Q: What does r2SCAN+rVV10 give for BaMgAgBi2 (I-4m2)?
A: The energy above the convex hull is 84 meV/atom, the cohesive energy Ec is 3.03 eV/atom, the N(EF) is 0.39 per eV per atom, the γ_bare is 4.65 mJ/(mol K²), the density is 7.56 g/cm3 and the formation energy per atom including spin-orbit coupling is -0.573 eV/atom.

Q: What does r²SCAN give for VZnGa (P4/nmm)?
A: The energy above the convex hull is 107 meV/atom, the cohesive energy Ec is 3.11 eV/atom, the N(EF) is 0.44 per eV per atom, the γ_bare is 3.09 mJ/(mol K²) and the density is 7.03 g/cm3.